Formula  Space group  System  Method  Remark  Result
BaIrPd$_{2}$Ga$_{4}$  R$\bar{3}$m, #166  -  r²SCAN  -  ΔH$_{f}$ -0.58 eV atom⁻¹
Sc$_{4}$C$_{3}$  Pm$\bar{3}$m, #221  -  r2SCAN+rVV10  the magnetic order is undecided  maximum local magnetic moment 0.04 Bohr magnetons; μ_0M_s 0.07 T; absolute value of the spin polarization at E$_{F}$ 32 %
elemental silicon (Si)  -  CB electrons  r2SCAN + SOC  The undoped crystal's own electrons and holes change the coefficient by 10 μV/K or more up to 10¹⁹ per cm³ at 900 K, and the second set's often at heavier doping and lower temperature too. Those values hang on the gap, and on giving electrons and holes the same relaxation time. r2SCAN usually makes a gap too narrow. HSE06 gives these bands a gap of 1.13 eV  peak relaxation-time-normalized power factor at 300 K 17 ×10¹⁰ W/(m K² s); peak relaxation-time-normalized power factor at 600 K 59 ×10¹⁰ W/(m K² s); peak relaxation-time-normalized power factor at 900 K 120 ×10¹⁰ W/(m K² s)
C$_{14}$H$_{18}$N$_{4}$Se$_{2}$  P$\bar{1}$, #2  -  r2SCAN+rVV10  -  mean atoms-in-molecules (AIM) charge on C 0.29 e; mean atoms-in-molecules (AIM) charge on H 0.05 e; mean atoms-in-molecules (AIM) charge on N -1.29 e; mean atoms-in-molecules (AIM) charge on Se 0.11 e
SrPt$_{3}$As  P4mm, #99  -  r²SCAN  -  mean atoms-in-molecules (AIM) charge on Sr 1.44 e; mean atoms-in-molecules (AIM) charge on Pt -0.53 e; mean atoms-in-molecules (AIM) charge on As 0.15 e
InGa$_{2}$Te$_{3}$  C2/m, #12  V$_\text{Ga}$, Wyckoff 4i, x = 0.24, y = 0, z = 0.29, growth conditions giving the defect its lowest formation energy  r2SCAN+rVV10 with HSE06 band edges  further charges may be stable  formation energy (charge +1, Fermi level at VBM) 1.82 eV; formation energy (charge 0, Fermi level at VBM) 1.39 eV; formation energy (charge -1, Fermi level at VBM) 1.44 eV; formation energy (charge -2, Fermi level at VBM) 2.87 eV; formation energy (charge -3, Fermi level at VBM) 4.31 eV
Li$_{2}$SnSe$_{3}$  Cc, #9  -  r2SCAN+rVV10 and r2SCAN  -  stiffness matrix element C$_{44}$ 12.3 GPa; stiffness matrix element C$_{55}$ 12.2 GPa; stiffness matrix element C$_{66}$ 11.1 GPa; stiffness matrix element C$_{15}$ -1.7 GPa; stiffness matrix element C$_{25}$ -0.7 GPa; stiffness matrix element C$_{35}$ -4.3 GPa
Ca5Sn2As6  Pbam  (110) surface  r2SCAN+rVV10  -  specific surface energy 0.83 J m⁻²